We ran r2SCAN+SOC on Cd2Hg3Se5 (R3m, No. 160) and found that its unit cell volume (hexagonal axes) is 872.1 Å³ and its number of formula units Z is 3.

When CsNaMnCl4 (P2_1/m, No. 11) is calculated with r2SCAN+U+rVV10, the unit cell volume is 410.1 Å³, the number of formula units Z is 2 and the volume per atom is 29.29 Å³.

We ran r2SCAN on ZnP (Pbca) and found that its unit cell volume is 274.6 Å³, its number of formula units Z is 8 and its volume per atom is 17.16 Å³.

We ran MACE-MPA-0 (machine-learned potential) on Ge2C (I41/amd) (remark: doubtful: it relaxed to a cell whose proportions differ from the given one's by over 8%) and found that its unit cell volume is 180.8 Å³, its number of formula units Z is 4 and its volume per atom is 15.07 Å³.

We ran PBE+U on B1 manganese(II) oxide and found that its unit cell volume (8 atoms) is 91.68 Å³.

We ran LDA on InGaBi2 (P-4m2, No. 115) and found that its unit cell volume (4 atoms) is 107.6 Å³.

When CuInGa (F-43m, No. 216) is calculated with r2SCAN, the unit cell volume is 220.8 Å³ and the number of formula units Z is 4.

When BaAg3Sn (Fmm2, No. 42) is calculated with SevenNet-0 (machine-learned potential) (remark: doubtful: it relaxed to a cell whose proportions differ from the given one's by over 8%), the unit cell volume is 534.7 Å³ and the number of formula units Z is 4.

We ran rev-vdW-DF2 on Zr2TiS2Se4 (C2/m, No. 12) and found that its unit cell volume (18 atoms) is 422.8 Å³.

When Zr3CN (R-3, No. 148) is calculated with PBEsol, the unit cell volume (hexagonal axes, 30 atoms) is 436.9 Å³ and the volume per atom is 14.56 Å³.

When Ti2VBi (P4/mmm) is calculated with PBEsol, the unit cell volume (Z = 1) is 69.05 Å³.

We ran PBE on ScGaN2 (P3m1, No. 156) and found that its unit cell volume is 52.91 Å³ and its number of atoms in the cell is 4.